Task: estimate the r²SCAN result for double perovskite La2CuIrO6 [P-1, #2].
Answer: Pugh's ductility index (B/G) 4.66, compressional wave velocity 4.81 km s⁻¹, transverse wave speed c_T 1.97 km s⁻¹, average sound speed v_avg 2.23 km s⁻¹, Debye temperature 285 K and minimum lattice contribution to the thermal conductivity 0.90 W/(m K)

Task: estimate the r²SCAN result for Zr6MnBi2 [P-62m, #189] (remark: metallic, and in good metals electrons carry most of the heat).
Answer: Pugh's ductility index (B/G) 1.93, compressional wave velocity 4.50 km s⁻¹, transverse wave speed c_T 2.49 km s⁻¹, average sound speed v_avg 2.77 km s⁻¹, Debye temperature 292 K and minimum lattice contribution to the thermal conductivity 0.66 W/(m K)

Task: estimate the r²SCAN+rVV10 result for Sn3Sb [P4/mmm, #123] (remark: metallic, and in good metals electrons carry most of the heat).
Answer: Pugh's ductility index (B/G) 2.47, compressional wave velocity 3.58 km s⁻¹, transverse wave speed c_T 1.83 km s⁻¹, average sound speed v_avg 2.05 km s⁻¹, Debye temperature 201 K and minimum lattice contribution to the thermal conductivity 0.43 W/(m K)

Q: What does r²SCAN+U give for Sr2Co(OH)6 [P21/c]?
A: The Pugh's ductility index (B/G) is 1.85, the compressional wave velocity is 5.08 km s⁻¹, the transverse wave speed c_T is 2.85 km s⁻¹, the average sound speed v_avg is 3.17 km s⁻¹, the Debye temperature is 445 K and the minimum lattice contribution to the thermal conductivity is 1.3 W/(m K).

Q: What does r²SCAN give for MgFeIr6 [P4/mmm, #123] (remark: metallic, and in good metals electrons carry most of the heat)?
A: The Pugh's ductility index (B/G) is 2.14, the compressional wave velocity is 5.00 km s⁻¹, the transverse wave speed c_T is 2.69 km s⁻¹, the average sound speed v_avg is 3.00 km s⁻¹, the Debye temperature is 369 K and the minimum lattice contribution to the thermal conductivity is 0.99 W/(m K).

Task: estimate the r²SCAN result for LiRhGeO4 [Imma, #74].
Answer: Pugh's ductility index (B/G) 1.80, compressional wave velocity 6.75 km s⁻¹, transverse wave speed c_T 3.82 km s⁻¹, average sound speed v_avg 4.24 km s⁻¹, Debye temperature 579 K and minimum lattice contribution to the thermal conductivity 1.7 W/(m K)

Q: What does r²SCAN give for SrMg2InSn2 [P-3m1, #164] (remark: metallic, and in good metals electrons carry most of the heat)?
A: The Pugh's ductility index (B/G) is 4.40, the compressional wave velocity is 3.19 km s⁻¹, the transverse wave speed c_T is 1.33 km s⁻¹, the average sound speed v_avg is 1.51 km s⁻¹, the Debye temperature is 149 K and the minimum lattice contribution to the thermal conductivity is 0.36 W/(m K).

Q: What does r²SCAN give for Ca4Au3Sn [R-3m, #166] (remark: metallic, and in good metals electrons carry most of the heat)?
A: The Pugh's ductility index (B/G) is 1.96, the compressional wave velocity is 3.40 km s⁻¹, the transverse wave speed c_T is 1.87 km s⁻¹, the average sound speed v_avg is 2.09 km s⁻¹, the Debye temperature is 214 K and the minimum lattice contribution to the thermal conductivity is 0.47 W/(m K).

Q: What does r²SCAN give for Ba2Ta2TeO10 [Pbca, #61]?
A: The Pugh's ductility index (B/G) is 1.74, the compressional wave velocity is 4.71 km s⁻¹, the transverse wave speed c_T is 2.69 km s⁻¹, the average sound speed v_avg is 2.99 km s⁻¹, the Debye temperature is 360 K and the minimum lattice contribution to the thermal conductivity is 0.92 W/(m K).

Task: estimate the r²SCAN result for K2LiVO4 [C2/m].
Answer: Pugh's ductility index (B/G) 2.69, compressional wave velocity 4.69 km s⁻¹, transverse wave speed c_T 2.34 km s⁻¹, average sound speed v_avg 2.62 km s⁻¹, Debye temperature 316 K and minimum lattice contribution to the thermal conductivity 0.86 W/(m K)

Q: What does r²SCAN give for Sc4Pt3Cu [R-3m, #166] (remark: metallic, and in good metals electrons carry most of the heat)?
A: The Pugh's ductility index (B/G) is 2.93, the compressional wave velocity is 4.48 km s⁻¹, the transverse wave speed c_T is 2.17 km s⁻¹, the average sound speed v_avg is 2.44 km s⁻¹, the Debye temperature is 279 K and the minimum lattice contribution to the thermal conductivity is 0.73 W/(m K).

Q: What does r²SCAN give for monoclinic PbCrO4?
A: The Pugh's ductility index (B/G) is 2.22, the compressional wave velocity is 3.55 km s⁻¹, the transverse wave speed c_T is 1.88 km s⁻¹, the average sound speed v_avg is 2.11 km s⁻¹, the Debye temperature is 256 K and the minimum lattice contribution to the thermal conductivity is 0.68 W/(m K).

Q: What does r²SCAN give for Mg3As2 [R-3c, #167]?
A: The Pugh's ductility index (B/G) is 1.77, the compressional wave velocity is 5.26 km s⁻¹, the transverse wave speed c_T is 2.99 km s⁻¹, the average sound speed v_avg is 3.32 km s⁻¹, the Debye temperature is 350 K and the minimum lattice contribution to the thermal conductivity is 0.78 W/(m K).

Task: estimate the r²SCAN+rVV10 result for Sr2La4As3N2 [I4/mmm, #139] (remark: metallic, and in good metals electrons carry most of the heat).
Answer: Pugh's ductility index (B/G) 1.96, compressional wave velocity 4.47 km s⁻¹, transverse wave speed c_T 2.46 km s⁻¹, average sound speed v_avg 2.75 km s⁻¹, Debye temperature 273 K and minimum lattice contribution to the thermal conductivity 0.58 W/(m K)

Task: estimate the r²SCAN result for Cu2RhTeO6 [P-1, #2].
Answer: Pugh's ductility index (B/G) 2.74, compressional wave velocity 5.20 km s⁻¹, transverse wave speed c_T 2.58 km s⁻¹, average sound speed v_avg 2.89 km s⁻¹, Debye temperature 373 K and minimum lattice contribution to the thermal conductivity 1.1 W/(m K)

Task: estimate the r²SCAN result for ZrCu2Zn20 [Fd-3m, #227] (remark: metallic, and in good metals electrons carry most of the heat).
Answer: Pugh's ductility index (B/G) 2.24, compressional wave velocity 4.66 km s⁻¹, transverse wave speed c_T 2.47 km s⁻¹, average sound speed v_avg 2.76 km s⁻¹, Debye temperature 338 K and minimum lattice contribution to the thermal conductivity 0.91 W/(m K)